Simulation summary

Pb₂Mo in P6₂22, No. 180 by DFT (PBE) → unit cell volume 203.2 Å³, number of formula units Z 3, volume per atom 22.58 Å³
Al₄NPSb₂ in Pm, No. 6 by DFT (PBEsol) → cell volume 167.3 Å³, number of formula units Z 1, volume per atom 20.91 Å³
dilead silicate in C2/c, No. 15 by r2SCAN meta-GGA → unit cell volume 1803 Å³, number of formula units Z 16
CsGeI3 in R3m by r²SCAN+D3 → volume of the conventional unit cell (hexagonal axes) 642.2 Å³, number of formula units Z 3
KSO₄ in P-1, No. 2 by BEEF-vdW → cell volume 195.5 Å³, number of atoms in the cell 12, volume per atom 16.29 Å³
Cu₃Si₂ in R-3m, No. 166 by r2SCAN meta-GGA → cell volume (hexagonal axes) 183.0 Å³, number of formula units Z 3, volume per atom 12.20 Å³
Pb₂FeSeTe₂ in C2/m, No. 12 by MACE-MPA-0 (machine-learned potential) (remark: doubtful: the cells may differ in a second way, such as a distortion that only some of them made, so their differences needn't come from the stated change) → unit cell volume (24 atoms) 707.3 Å³
AlInO₃ in R3, No. 146 by SevenNet-l3i5 (machine-learned potential) → unit cell volume (hexagonal axes, Z = 6) 347.7 Å³, volume per atom 11.59 Å³
In₂Ca₂O₅ in Ima2, No. 46 by r2SCAN meta-GGA → cell volume (Z = 4) 510.0 Å³
WTi₄ in P2₁/m, No. 11 by SevenNet-0 (machine-learned potential) → volume of the conventional unit cell (Z = 2) 167.0 Å³
CsW2O2N3 in P321 by HSEsol → cell volume 157.8 Å³, number of atoms in the cell 8
Hf₂LaKS₆ in P4/mmm, No. 123 by r2SCAN meta-GGA → unit cell volume (Z = 1) 241.9 Å³
GaSc₂N₃ in I4/mmm, No. 139 by DFT-LDA → cell volume V 124.8 Å³, number of formula units Z 2
ordered Ba₀.₇₅Ca₀.₂₅Te in P4/mmm, No. 123 by DFT-LDA → volume of the conventional unit cell 306.4 Å³, number of atoms in the cell 8
AgCoZr₄ in I422, No. 97 by EAM (force field) → cell volume V (12 atoms) 239.4 Å³
WMo3S5Se3 in Pm by PBE+D3(BJ) → unit cell volume 219.6 Å³, number of atoms in the cell 12
SnAuAg in I4mm, No. 107 by r²SCAN-L → unit cell volume 123.2 Å³, number of atoms in the cell 6
Sn₃Se₄ in Pbam, No. 55 by DFT (PBEsol) → cell volume V (14 atoms) 385.8 Å³
Al₅GaP₅Sb in P3m1, No. 156 by GFN1-xTB (tight binding) → conventional cell volume 266.7 Å³, number of atoms in the cell 12, volume per atom 22.23 Å³
Zr6CN5 in P-3m1 by WC → unit-cell volume 145.0 Å³, number of formula units Z 1, volume per atom 12.08 Å³
HgF in I4/mmm by OFR2 → unit cell volume 145.8 Å³, number of atoms in the cell 8
Cs3Nb9Sb7 in C2/m by r²SCAN+rVV10 → unit cell volume (Z = 2) 1024 Å³, volume per atom 26.96 Å³
TiRb₂Br₄Cl₂ in I4/mmm, No. 139 by PET-OMAD-S (machine-learned potential) → volume of the unit cell 540.1 Å³, number of atoms in the cell 18
Zn₂SrSiAs in I4mm, No. 107 by r2SCAN meta-GGA → unit cell volume (10 atoms) 203.0 Å³